DFT results

| Formula | Symmetry | Case | Functional | Bulk modulus [GPa] |
|---|---|---|---|---|
| B2NP | #115 | -1% biaxial strain in the (001) plane | DFT (PBEsol) | 250 |